First-principles data

Y-Au-Cd compound Y$_3$Au$_2$Cd$_3$ (P$\bar{6}$2m) by DFT-r2SCAN -> EFG V$_{zz}$ (Y) 5.93 ×10²¹ V/m², η$_Q$(Y) 0.58, EFG V$_{zz}$ (Cd) 8.95 ×10²¹ V/m², η$_Q$(Cd) 0.73